First-principles data

BiSnF5 (Cm)
functional: r²SCAN shifted to the HSE06 gap
refractive index at 589 nm for light polarized at 18° to a: 1.83
principal refractive index at 589 nm (axis inclined 41° to c): 1.87
index of refraction along b at a wavelength of 589 nm: 1.90

Y3BiO7 (P-1)
functional: r²SCAN shifted to the HSE06 gap
RI at 589 nm (close to the ab-plane normal): 2.07
refractive index at 589 nm for light polarized at 31° to a: 2.11
principal refractive index at 589 nm (22° from b): 2.16